According to r2SCAN meta-GGA, tetragonal B2Fe5Zn in I4/mcm has a unit cell volume of 324.8 Å³ and a number of atoms in the cell of 32.
At the DFT (PBEsol) level, orthorhombic GeSiV in Fdd2 shows a unit-cell volume (Z = 8) of 320.1 Å³.
According to PET-MAD-S 1.6+D3(BJ) (machine-learned potential), monoclinic Al2As8BiIn8Sb in Pm has a unit cell volume of 568.7 Å³ and a number of formula units Z of 1.
According to DFT (PBEsol), orthorhombic ordered In0.25Ga0.75As0.125P0.375Sb0.5 in Fmm2 has a unit cell volume of 1655 Å³ and a number of atoms in the cell of 64.
At the DFT (PBEsol) level, trigonal ordered Mg0.125Hg0.5Zn0.375S in P3m1 shows a conventional cell volume (16 atoms) of 362.4 Å³.
At the r2SCAN+rVV10 level, Sc2O3 in Pna21 shows a unit cell volume (40 atoms) of 489.1 Å³ and a volume per atom of 12.23 Å³.
According to vdW-DF3-opt2, alpha-AlBO4Pb has a cell volume V (28 atoms) of 323.1 Å³.
According to PET-MAD-S 1.6+D3(BJ) (machine-learned potential), tetragonal BiIn2Sb in I-42d has a unit cell volume (16 atoms) of 575.7 Å³.
At the rSCAN level, cubic AuGaLiY in F-43m shows a unit cell volume of 313.9 Å³ and a number of atoms in the cell of 16.
At the r2SCAN+U level, rhombohedral As2BaCo2O8 in R-3 shows a conventional cell volume (hexagonal axes, 39 atoms) of 512.1 Å³.
At the r2SCAN+rVV10 level, triclinic IrNb15S32 in P1 shows a unit-cell volume (48 atoms) of 945.1 Å³ and a volume per atom of 19.69 Å³.
At the r2SCAN meta-GGA level, tetragonal InLi8 in I4/mmm shows a unit cell volume of 349.4 Å³ and a number of formula units Z of 2.
At the r2SCAN+D4 level, C6H6Ga2F2O4 in P-1 shows a unit cell volume (Z = 1) of 208.4 Å³ and a volume per atom of 10.42 Å³.
At the r2SCAN meta-GGA level, hexagonal C4Ta3Zr in P-6m2 shows a conventional cell volume of 92.10 Å³ and a number of formula units Z of 1.
At the r2SCAN meta-GGA level, orthorhombic BaFGdO2 in Imma shows a unit-cell volume of 350.4 Å³, a number of atoms in the cell of 20 and a volume per atom of 17.52 Å³.
At the PET-OMat-S (machine-learned potential) level, monoclinic O6V2Zn in C2 (remark: doubtful: a label or description may not fit the structure that was computed) shows a volume of the conventional unit cell of 262.3 Å³ and a number of formula units Z of 2.
According to DFT (PBEsol), monoclinic MnPt10 in C2/m has a cell volume of 326.3 Å³ and a number of formula units Z of 2.
At the r2SCAN meta-GGA level, rhombohedral Hg4Se3Te in R3m shows a volume of the conventional unit cell (hexagonal axes) of 744.0 Å³ and a number of formula units Z of 3.
At the SCAN level, hexagonal In2Mg2O5 in P63/mmc shows a volume of the unit cell of 231.6 Å³, a number of atoms in the cell of 18 and a volume per atom of 12.87 Å³.
At the r2SCAN+U level, Li4Fe3O8 in C2 shows a cell volume (Z = 2) of 271.2 Å³.
At the r2SCAN meta-GGA level, cubic HK in Fm-3m shows a conventional cell volume (8 atoms) of 181.1 Å³.
According to r2SCAN meta-GGA, triclinic As3O24Sb5Zn12 in P1 has a cell volume V of 705.2 Å³ and a number of formula units Z of 1.
According to mBEEF, tetragonal Nb3W5 in P-4m2 has a cell volume (8 atoms) of 131.8 Å³.
According to PW91, hexagonal LuTe in P63/mmc has a unit cell volume of 110.3 Å³ and a number of atoms in the cell of 4.
According to HSE06 hybrid DFT, orthorhombic B2Bi2O7Zn in Pba2 has a volume of the unit cell of 587.5 Å³ and a number of formula units Z of 4.
At the DFT (PBEsol) level, cubic AlCuNiTa in F-43m shows a cell volume of 213.3 Å³, a number of formula units Z of 4 and a volume per atom of 13.33 Å³.
At the r2SCAN meta-GGA level, BaTi2Rh4Ge2 in P4/mmm shows a unit-cell volume of 162.4 Å³, a number of atoms in the cell of 9 and a volume per atom of 18.04 Å³.
At the MACE-MPA-0 (machine-learned potential) level, trigonal C3Y2Zr in P-3m1 shows a unit cell volume (6 atoms) of 91.77 Å³ and a volume per atom of 15.29 Å³.
According to HSE06+D3(BJ), SbSF in Pnma has a volume of the unit cell of 215.6 Å³ and a number of formula units Z of 4.
At the r2SCAN meta-GGA level, RbGeI3 in Pm-3m shows a conventional cell volume (5 atoms) of 208.6 Å³.
According to PET-MAD-S 1.6+D3(BJ) (machine-learned potential), orthorhombic C5H3Cl2N in Fmm2 has a unit-cell volume of 606.4 Å³, a number of formula units Z of 4 and a volume per atom of 13.78 Å³.
At the r2SCAN meta-GGA level, tetragonal Ru2Sn3 shows a unit cell volume of 382.8 Å³ and a number of atoms in the cell of 20.